First-principles data

Nb4MnRu (space group Pmmn) by r2SCAN -> DOS within ~0.4 eV of E_F 0.630 states/eV per atom
Ta2NbMoSe8 (space group Imm2), neutral Ta interstitial, 24-atom cell by TM (remark: doubtful: the cells may differ in a second way, such as a distortion that only some of them made, so their differences needn't come from the stated change) -> DOS within ~0.4 eV of E_F 0.439 states/eV per atom
Cr6FePt5 (space group Immm) by PBEsol (remark: doubtful) -> DOS within ~0.4 eV of E_F 0.995 states/eV per atom, spin polarization P close to the Fermi level 22.55 %, maximum spin magnetic moment on a single atom 1.705 Bohr magnetons
monoclinic ordered ZrTe1.25S0.75 (space group Cm) by LDA (remark: doubtful: the average over energy may be far from the value at the Fermi level itself, and can even change the other way) -> DOS within ~0.4 eV of E_F 0.252 states/eV per atom
orthorhombic CaRuCuSi2 (space group F222), I-4m2 ordering by HISS -> DOS within ~0.4 eV of E_F 0.407 states/eV per atom
monoclinic WTiSiGe3 (space group C2) by HISS -> DOS within ~0.4 eV of E_F 0.250 states/eV per atom
Ti3AlC2 MAX phase by TM -> DOS within ~0.4 eV of E_F 0.315 states/eV per atom
Hf3TiFe8 (space group R3m), +1.5% biaxial strain in the (10-10) plane, other dimensions held by r2SCAN (remark: doubtful) -> DOS within ~0.4 eV of E_F 0.501 states/eV per atom, spin polarization P close to the Fermi level -4.16 %, maximum spin magnetic moment on a single atom 2.573 Bohr magnetons, strain energy per atom 7.058 meV atom⁻¹, direction-averaged in-plane stress σ_ip (positive for tension) 5.141 GPa
monoclinic Nb2W2CN2 (space group C2), Imm2 ordering by HSEsol -> DOS within ~0.4 eV of E_F 0.277 states/eV per atom
trigonal CaScPt2Ga2 (space group P-3m1), magnesium replacing scandium (Mg_Sc), substitution level 1/6 by PBEsol -> DOS within ~0.4 eV of E_F 0.562 states/eV per atom
tetragonal YFeGe (space group I4/mmm), lead replacing germanium (Pb_Ge), substitution level 1/10 by r2SCAN (remark: doubtful: it relaxed to a cell whose proportions differ from the given one's by over 8%) -> DOS within ~0.4 eV of E_F 0.615 states/eV per atom, spin polarization P close to the Fermi level -30.87 %, total spin moment m_s of the cell 21.29 Bohr magnetons, maximum spin magnetic moment on a single atom 2.870 Bohr magnetons
CrPd4Au3 (space group I4/mmm), spins ferromagnetic by WC -> DOS within ~0.4 eV of E_F 0.794 states/eV per atom, spin polarization P close to the Fermi level 43.63 %, maximum spin magnetic moment on a single atom 3.009 Bohr magnetons
monoclinic Ti2Mo3Si4 (space group P21/c), indium replacing silicon (In_Si) (next to 4 Mo, 1 Si and 4 Ti), substitution level 1/16 by r2SCAN+SOC -> DOS within ~0.4 eV of E_F 0.654 states/eV per atom
monoclinic Sn3WTe2S2Se4 (space group Pm), at the lattice parameters of Mo3WTe2S2Se4 by LDA -> DOS within ~0.4 eV of E_F 0.426 states/eV per atom
orthorhombic Zr3Co4Ge4 (space group Immm) by SCAN+rVV10 -> DOS within ~0.4 eV of E_F 0.660 states/eV per atom
ScPd9Ag2 (space group P4/mmm), Cd substituting for Ag, 1 in 8 by r2SCAN -> DOS within ~0.4 eV of E_F 0.796 states/eV per atom
TiV3Mo8 (space group P-4m2) by PBEsol -> DOS within ~0.4 eV of E_F 1.155 states/eV per atom, spin polarization P close to the Fermi level 9.78 %, maximum spin magnetic moment on a single atom 0.624 Bohr magnetons
rhombohedral Ag4Co3IrTe8 (space group R-3m), (0001)-plane biaxial strain: -1% by r2SCAN+SOC -> DOS within ~0.4 eV of E_F 0.323 states/eV per atom
hexagonal ScAs (space group P63/mmc), titanium replacing scandium (Ti_Sc), substitution level 1/16 by SG4 -> DOS within ~0.4 eV of E_F 0.273 states/eV per atom
orthorhombic MnPt2Cu5 (space group Pbam), neutral platinum-site vacancy (V_Pt), supercell of 32 atoms by HISS -> DOS within ~0.4 eV of E_F 0.195 states/eV per atom, total spin moment m_s of the cell 0.005 Bohr magnetons, maximum spin magnetic moment on a single atom 4.453 Bohr magnetons
Zn2Ga2Al3 (space group P-1) by HSE06 -> DOS within ~0.4 eV of E_F 0.321 states/eV per atom
tetragonal ordered Hf0.5Zr0.5VO4 (space group P422) by PBEsol -> DOS within ~0.4 eV of E_F 0.304 states/eV per atom, spin polarization P close to the Fermi level 97.69 %, maximum spin magnetic moment on a single atom 0.936 Bohr magnetons
tetragonal V2WRh (space group P4/mmm), cobalt replacing rhodium (Co_Rh), substitution level 1/8 by r2SCAN -> DOS within ~0.4 eV of E_F 0.937 states/eV per atom, spin polarization P close to the Fermi level 22.29 %, total spin moment m_s of the cell 6.183 Bohr magnetons, maximum spin magnetic moment on a single atom 1.660 Bohr magnetons
trigonal Mo7RuN8 (space group P3m1) by HISS -> DOS within ~0.4 eV of E_F 0.247 states/eV per atom
CuGa2Te4 (space group Aem2) by LDA -> DOS within ~0.4 eV of E_F 0.457 states/eV per atom
tetragonal Y2IrNi (space group P4/mmm), neutral iridium-on-yttrium antisite defect (Ir_Y), supercell of 32 atoms by vdW-DF-cx -> DOS within ~0.4 eV of E_F 0.680 states/eV per atom
orthorhombic CdPbGeO4 (space group Pmc21), (100)-plane biaxial strain: -0.8% by MN15-L -> DOS within ~0.4 eV of E_F 0.095 states/eV per atom
monoclinic La3Ru2Zn9 (space group C2/m), calcium replacing lanthanum (Ca_La) (17-fold site), substitution level 1/6 by BEEF-vdW -> DOS within ~0.4 eV of E_F 0.647 states/eV per atom
tetragonal TaNb2Mn3 (space group P4/mmm) by MS1 -> DOS within ~0.4 eV of E_F 0.325 states/eV per atom
tetragonal WPt8 (space group I4/mmm), silver replacing platinum (Ag_Pt) (next to 10 Pt and 2 W), substitution level 1/24 by PBEsol -> DOS within ~0.4 eV of E_F 0.763 states/eV per atom
tetragonal AgAu2InSb2 (space group P-4m2), neutral antimony-site vacancy (V_Sb) (site 2 of 2), supercell of 24 atoms by r2SCAN -> DOS within ~0.4 eV of E_F 0.348 states/eV per atom
trigonal Sn3TiS7Te (space group P3m1) by rVV10+SOC -> DOS within ~0.4 eV of E_F 0.225 states/eV per atom